Calculated properties

[rev-vdW-DF2] TaBS₄ [I4₁/amd]: net magnetic moment = 0.00 μB per formula unit
[r2SCAN] Zn₂In₃MnS₈ [R-3m] (remark: another spin order may be lower): net magnetic moment = 4.00 μB per formula unit
[r2SCAN] Zr₂Nb₅WFe₁₁ [P-6m2] (remark: the magnetic order is undecided): net magnetic moment = 22.31 μB per formula unit
[r2SCAN] HfTi₂O₆ [P2/c]: net magnetic moment = 0.00 μB per formula unit
[PBEsol] FeScO₃ [R32] (remark: not the ground state): net magnetic moment = 4.97 μB per formula unit
[HSE06] Pb₂WO₅ [C2/m]: net magnetic moment = 0.00 μB per formula unit
[r2SCAN] Cu₄MgSc₄Ti₂S₁₂ [R-3m] (remark: the magnetic order is undecided): net magnetic moment = 1.40 μB per formula unit
[r2SCAN] CoSn₂Si₂ [P-4m2]: net magnetic moment = 0.00 μB per formula unit
[r2SCAN+U] VAs2O7 [P21]: net magnetic moment = 0.00 μB per formula unit
[r2SCAN] LiBe₆H₁₃ [C2/c]: net magnetic moment = 0.00 μB per formula unit
[PBE0] Li₂CoCl₄ [Cmmm] (remark: other calculations of this phase find no net moment): net magnetic moment = 3.00 μB per formula unit
[r2SCAN+rVV10] BaPd₃Sn [Imma]: net magnetic moment = 0.00 μB per formula unit
[LDA] MnFe₂Pd₃ [P4/mmm] (remark: another spin order may be lower): net magnetic moment = 10.39 μB per formula unit
[PBE] EuCr₂B₆ [Immm]: net magnetic moment = 0.00 μB per formula unit
[LDA] Sr2RuSnO6 [P4/mmm]: net magnetic moment = 0.16 μB per formula unit
[r2SCAN] Mn₆Fe₄Ge₅Si [Cm]: net magnetic moment = 0.00 μB per formula unit
[PBE] AlB2-type zirconium diboride: net magnetic moment = 0.00 μB per formula unit
[r2SCAN] SrCdB2O5 [C2/c]: net magnetic moment = 0.00 μB per formula unit
[r2SCAN] SrZnAlF₇ [C2/c]: net magnetic moment = 0.00 μB per formula unit
[r2SCAN] K₃Cu₃Sb₂ [R-3m]: net magnetic moment = 0.00 μB per formula unit
[r2SCAN] TlNb₃O₈ [Cmcm]: net magnetic moment = 0.00 μB per formula unit
[r2SCAN+rVV10] MnCo₅Ga₄ [P4/mmm] (remark: doubtful): net magnetic moment = 4.76 μB per formula unit
[revPBE+D3] YGa [Cmcm]: net magnetic moment = 0.00 μB per formula unit
[r2SCAN] LiYSi [P-62m]: net magnetic moment = 0.00 μB per formula unit